Computed values

crystal & symmetry & method & theoretical DD-RSH-CAM minimum direct gap minus fundamental gap [eV] \\
\hline
tetragonal Ac1 Na1 O1 Te1 & No. 129 & DD-RSH-CAM with spin-orbit coupling & 0.09 \\
orthorhombic Bi1 Ca1 F6 K1 & No. 63 & DD-RSH-CAM with spin-orbit coupling & 0.00 \\
CuZn2AlSe4 & I-42m & DD-RSH-CAM with spin-orbit coupling & 0.00 \\
orthorhombic Hf1 O4 Sn1 & No. 65 & DD-RSH-CAM with spin-orbit coupling & 0.00 \\